According to DFT (PBE), Cr3Pd3C (space group I-42d) has a unit cell volume of 734.7 Å³ and a number of formula units Z of 8.
According to DFT (r2SCAN), FeCoNi2 (space group P4/mmm) has a unit cell volume of 43.42 Å³ and a number of formula units Z of 1.
At the DFT (r2SCAN) level, Cu2 Se1 (space group #63) shows a cell volume V of 214.0 Å³ and a number of formula units Z of 4.
At the DFT (r2SCAN) level, Br2 I1 Se1 (space group #44) shows a unit cell volume (Z = 2) of 289.8 Å³ and a volume per atom of 36.23 Å³.
According to vdW-DF-cx, Pd3 Ru3 Si4 Ta2 (space group #139) has a unit cell volume of 334.0 Å³ and a number of atoms in the cell of 24.
According to PET-OMAD-S (machine-learned potential), Cl1 H1 K2 (space group #127) has a conventional cell volume (8 atoms) of 190.9 Å³ and a volume per atom of 23.86 Å³.
At the SCAN level, wurtzite GaAs (space group P63mc) shows a cell volume of 90.94 Å³ and a number of formula units Z of 2.
At the r2SCAN+rVV10 level, CsCdP (space group P4/nmm) shows a unit cell volume of 174.2 Å³ and a number of atoms in the cell of 6.
According to BEEF-vdW, OsSb2 (space group Pnnm) has a unit cell volume (6 atoms) of 134.3 Å³.
According to PET-OMAD-S (machine-learned potential), ordered In0.5Ga0.5Sb (space group #156) has a unit-cell volume (4 atoms) of 126.2 Å³.
At the DFT (r2SCAN) level, B1 Zr2 (space group #12) shows a volume of the conventional unit cell of 203.4 Å³, a number of formula units Z of 4 and a volume per atom of 16.95 Å³.
According to DFT (PBE), ferroelectric LiNbO3 (space group #161) has a volume of the unit cell (hexagonal axes) of 327.0 Å³ and a number of atoms in the cell of 30.
At the DFT (r2SCAN) level, Heusler Ru2TiSn (space group Fm-3m) shows a unit cell volume of 244.3 Å³, a number of formula units Z of 4 and a volume per atom of 15.27 Å³.
According to DFT (PBE), D022 NbAl3 (space group I4/mmm) has a unit cell volume (8 atoms) of 128.2 Å³ and a volume per atom of 16.02 Å³.
At the DFT (r2SCAN) level, N2 V1 W1 (space group #57) shows a unit cell volume of 157.1 Å³, a number of formula units Z of 4 and a volume per atom of 9.820 Å³.
According to r2SCAN+rVV10, As1 Hf1 La1 O6 (space group #60) has a unit-cell volume (36 atoms) of 459.7 Å³.
At the revPBE+D3 level, LaFe4Sb12 (space group Im-3) shows a unit cell volume of 732.0 Å³ and a number of formula units Z of 2.
At the vdW-DF-C09 level, P2 Ta1 (space group #191) shows a unit cell volume of 43.99 Å³ and a number of formula units Z of 1.
At the optB88-vdW level, Rb2Pt3S4 (space group Fmmm) shows a unit cell volume (36 atoms) of 888.2 Å³ and a volume per atom of 24.67 Å³.
At the DFT (LDA) level, Ge1 La1 Mn2 (space group #166) shows a unit cell volume (hexagonal axes) of 218.3 Å³ and a number of atoms in the cell of 12.
At the DFT (PBE) level, Co1 Fe2 Ni1 (space group #63) shows a cell volume (16 atoms) of 185.0 Å³.
At the r2SCAN+U level, K2Fe2O3 (space group P21/c) shows a volume of the conventional unit cell of 214.3 Å³, a number of atoms in the cell of 14 and a volume per atom of 15.31 Å³.
According to hybrid DFT (HSE06), Au4MnSe4 (space group I-42m) has a unit-cell volume (18 atoms) of 432.1 Å³.
At the DFT (r2SCAN) level, NaO3 (space group P21) shows a unit cell volume of 103.8 Å³ and a number of formula units Z of 2.
At the optB86b-vdW level, MgO (space group R3m) shows a unit cell volume (hexagonal axes) of 288.2 Å³ and a number of atoms in the cell of 24.
According to DFT (r2SCAN), O2 Ti1 (space group #139) has a volume of the conventional unit cell of 284.6 Å³ and a number of formula units Z of 8.
According to GFN1-xTB (tight binding), Al1 As1 Ga1 P1 (space group #156) has a cell volume of 89.02 Å³ and a number of atoms in the cell of 4.
According to r2SCAN+U, Mo1 O6 W1 (space group #10) has a unit cell volume of 220.3 Å³, a number of formula units Z of 2 and a volume per atom of 13.77 Å³.
According to DFT (r2SCAN), C1 N2 Sc6 (space group #12) has a volume of the conventional unit cell of 296.4 Å³ and a number of formula units Z of 2.
According to hybrid DFT (HSE06), Al4 Co1 Ni2 Rh1 (space group #47) has a cell volume V (Z = 1) of 96.01 Å³.
At the r2SCAN+D3(BJ) level, NbW3Se8 (space group Pmm2) shows a volume of the conventional unit cell of 249.9 Å³ and a number of formula units Z of 1.
At the MACE-MPA-0 (machine-learned potential) level, Hf2 La1 Na1 O6 (space group #38) shows a cell volume V (Z = 2) of 278.9 Å³.